FeSi-type AlPd by r2SCAN → total magnetic moment per formula unit 0.00 μB
La2FeWN5 [P4/mmm] by r2SCAN → total magnetic moment per formula unit 0.00 μB
AlGePd5 [P4/mmm] by r2SCAN → total magnetic moment per formula unit 0.00 μB
Heusler Co2MnSn by OFR2 → total magnetic moment per formula unit 5.05 μB
Co2Ru3 [I4/mmm] by LDA (remark: another spin order may be lower) → total magnetic moment per formula unit 1.87 μB
BiLiMn2O4 [P4/nmm] by PBE+U → total magnetic moment per formula unit 0.00 μB
Sc2Hf2ZrSi3 [P4/mbm] by r2SCAN (remark: the magnetic order is undecided) → total magnetic moment per formula unit 2.31 μB
KO4Tc [Pbcn] by r2SCAN+rVV10 → total magnetic moment per formula unit 0.00 μB
NiO4V [C2/c] by HSE06 (remark: other calculations of this phase find no net moment) → total magnetic moment per formula unit 1.00 μB
ReTi3 [Fm-3m] by r2SCAN → total magnetic moment per formula unit 2.51 μB
AgLuTe2 [P-42_1m] by r2SCAN+rVV10 → total magnetic moment per formula unit 0.00 μB
Hf3Ta2C5 [Immm] by r2SCAN → total magnetic moment per formula unit 0.00 μB
GeKNO [Pca2_1] by r2SCAN → total magnetic moment per formula unit 0.00 μB
β-HfIN by PBE → total magnetic moment per formula unit 0.00 μB
CrAl [Fd-3m] by r2SCAN+SOC → total magnetic moment per formula unit 0.00 μB
BeCaSi [P-6m2] by r2SCAN+rVV10 → total magnetic moment per formula unit 0.00 μB
B2 AgSc by PBEsol → total magnetic moment per formula unit 0.00 μB
O3SbV [Cc] by r2SCAN (remark: another spin order may be lower) → total magnetic moment per formula unit 2.0 μB
CeLi3Te6Th2 [C2/m] by r2SCAN+rVV10 → total magnetic moment per formula unit 0.00 μB
FePt9V2 [P4/mmm] by r2SCAN (remark: other calculations of this phase find no net moment) → total magnetic moment per formula unit 7.45 μB
Co3Hf2NiSi4 [P-4m2] by vdW-DF-cx → total magnetic moment per formula unit 0.26 μB
MnO6P2 [C2] by r2SCAN+rVV10 → total magnetic moment per formula unit 0.00 μB
Cu2InGaTe4 [I-4] by r2SCAN → total magnetic moment per formula unit 0.00 μB
Ag2FeO4Si [Pc] by PBE+U (remark: another spin order may be lower) → total magnetic moment per formula unit 4.0 μB